Computed values

Task: estimate the r²SCAN result for SnSc₂La₂SiO in C2/m.
Answer: density 5.46 g/cm³, energy above competing phases 3 meV/atom, cohesive energy 5.38 eV/atom and states at Fermi level 0.40 per eV per atom

Q: What does r2SCAN0 give for indium orthoniobate in Cmmm?
A: The calculated smallest direct gap is 4.764 eV.

Q: What does r2SCAN+rVV10 give for Si₀.₆₃B₀.₂₁Mg₀.₁₆O₁.₂₁₉N₀.₃₄₄ glass (remark: a learned potential made the glass)?
A: The longitudinal speed of sound is 6.44 km/s and the transverse speed of sound is 3.83 km/s.

Task: estimate the r²SCAN result for Be₂Cs₂Br₅Cl in Cm.
Answer: mean distance from Cl to its nearest neighbour 2.071 Å and mean distance from Br to its nearest neighbour 2.172 Å

Task: estimate the r2SCAN+rVV10 result for AuPdBa₂P₂ in P6̄m2.
Answer: states at the Fermi level per eV per atom of its element (Ba 5d) 0.10, states at the Fermi level per eV per atom of its element (Pd 4d) 0.23, states at the Fermi level per eV per atom of its element (Au 5d) 0.082 and states at the Fermi level per eV per atom of its element (P 3p) 0.28

Task: estimate the r2SCAN+D4 result for Al₂Hg₉Ge₄F₂₄ in P1̄ (wavelength: 633, thickness: 10).
Answer: redness a* 6, yellowness b* -12, chroma C* 13, share of sunlight that a flat surface absorbs 61 %, transmittance of daylight through a film 10 nm thick 60 % and width of the hyperbolic range of photon energy 0.84 eV

Task: estimate the r2SCAN+U result for CrZnF₅ (101̄) in C2/c.
Answer: surface energy 0.6 J/m²

Q: What does r2SCAN + spin-orbit coupling give for Sn₂Bi₂Se₅ in P3̄m1 (remark: The undoped crystal's own electrons and holes change the coefficient by 10 μV/K or more up to 10¹⁹ per cm³ at 300 K, up to 10²⁰ at 600 K and up to 10²⁰ at 900 K, and the second set's often at heavier doping and lower temperature too. Those values hang on the gap, and on giving electrons and holes the same relaxation time. r2SCAN usually makes a gap too narrow. HSE06 gives these bands a gap of 0.14 eV)?
A: The undoped conductivity over relaxation time (300 K) is 0.84 ×10¹⁸ per Ω m s, the undoped conductivity over relaxation time (600 K) is 3.1 ×10¹⁸ per Ω m s and the undoped conductivity over relaxation time (900 K) is 6.3 ×10¹⁸ per Ω m s.

Q: What does r2SCAN+rVV10 give for Na8Ti8S31 in P1?
A: The shear modulus is 16 GPa and the Young's modulus is 41 GPa.

Q: What does r²SCAN give for RhRuMn₂ in P4/mmm?
A: The shear modulus is 98.2 GPa, the Young's modulus is 253 GPa, the Poisson ratio is 0.29, the density is 9.55 g/cm³, the hydrostatic bulk modulus is 196 GPa and the universal anisotropy index is 0.80.

Task: estimate the r²SCAN result for Mg on Al's site next to N on O's site in theta-Al2O3 in C2/m.
Answer: binding energy (positive if they attract) (Mg_Al(0) + N_O(+2) → Mg_Al–N_O(+2)) 0.72 eV, binding energy (positive if they attract) (Mg_Al(-1) + N_O(+2) → Mg_Al–N_O(+1)) 1.30 eV, binding energy (positive if they attract) (Mg_Al(-1) + N_O(+1) → Mg_Al–N_O(0)) 0.42 eV, binding energy (positive if they attract) (Mg_Al(-1) + N_O(0) → Mg_Al–N_O(-1)) -0.29 eV and binding energy (positive if they attract) (Mg_Al(-1) + N_O(-1) → Mg_Al–N_O(-2)) -1.04 eV

Q: What does r2SCAN+DMFT at 600 K, paramagnetic give for V₂ScNaO₆ in Pmc2₁ (double counting: following, bands: r2scan, kelvin: 600)?
A: The paramagnet's gap by DMFT is 0.0 eV, the paramagnet's largest lasting local moment along one axis by DMFT is 0.53 μB and the largest instantaneous local moment along one axis by DMFT is 1.56 μB.